Computed values

crystal  space group  functional  hole Frohlich coupling  hole polaron binding [meV]  hole polaron mass [m_e]  mean longitudinal polar phonon [meV]
Sr₂P₂Se₆  P2₁/c, monoclinic  r2SCAN+rVV10 and r2SCAN  1.96  39  1.8  20